DFT results

Mo2NiPt3 [Cm]
functional: DFT (r2SCAN)
volume of the unit cell: 173.3 Å³
number of formula units Z: 2

CaZn2BiSb [P3m1]
functional: r²SCAN+rVV10
cell volume V: 129.9 Å³
number of formula units Z: 1
volume per atom: 25.98 Å³

SiS2-type beryllium chloride
functional: DFT (r2SCAN)
volume of the conventional unit cell: 285.4 Å³
number of formula units Z: 4

Pb8S2Se3Te3 [Pmm2]
functional: GFN1-xTB (tight binding)
unit cell volume: 447.3 Å³
number of formula units Z: 1

Sc3As2 [Pnma]
functional: DFT (PBEsol)
volume of the conventional unit cell (20 atoms): 395.8 Å³
volume per atom: 19.79 Å³

Nd2Ti2O5Se2 [I4/mmm]
functional: DFT (r2SCAN)
unit-cell volume: 364.3 Å³
number of atoms in the cell: 22

Na4PuO5 [I4/m]
functional: DFT (r2SCAN)
volume of the conventional unit cell (20 atoms): 256.4 Å³

Mg2ZnN2 [I4/mmm]
functional: DFT (r2SCAN)
unit-cell volume: 159.0 Å³
number of atoms in the cell: 10

Sn7W8TcO32 [C2]
functional: DFT (r2SCAN)
unit-cell volume (96 atoms): 1316 Å³

WNbO4 [Cmmm]
functional: DFT (PBEsol)
unit cell volume: 135.3 Å³
number of atoms in the cell: 12
volume per atom: 11.27 Å³

hcp hafnium
functional: LAK
volume of the conventional unit cell: 46.90 Å³
number of atoms in the cell: 2

Cs3Cl2Br [P-6m2]
functional: DFT-LDA
cell volume (6 atoms): 239.8 Å³